{"compound": "Sr3CaN2F2", "space_group": "R-3m", "method": "DFT-PBEsol", "lowest optical phonon at the zone centre (negative if imaginary) [cm⁻¹]": -76.62, "mean electronic relative permittivity": 4.689, "long-wavelength refractive index (mean over directions)": 2.165}
{"compound": "BaNiPF", "space_group": "P4/nmm", "method": "DFT (LDA)", "density of states within about 0.2 eV of the Fermi level [states/eV per atom]": 0.422}